DFT results

With r²SCAN+rVV10, we obtain for Ba4PtSe3 [Pm-3m, #221] a unit-cell volume (Z = 1) of 280.6 Å³ and a volume per atom of 35.08 Å³.
Calculations on CoVSi2 [P4/mmm] with PBE yield a unit-cell volume of 47.24 Å³, a number of formula units Z of 1 and a volume per atom of 11.81 Å³.